We ran r2SCAN+U+rVV10 on MoAgRbCl₆ (space group #149) and found that its energy above hull is 78 meV/atom and its density is 3.07 g/cm³.